First-principles data

Task: estimate the rev-vdW-DF2 result for Ag2CuRu in P3m1.
Answer: volume of the unit cell (4 atoms) 59.61 Å³

Q: What does PBE give for hexagonal HfVN$_{2}$ in P$\bar{6}$m2?
A: The volume of the unit cell is 40.85 Å³, the number of atoms in the cell is 4 and the volume per atom is 10.21 Å³.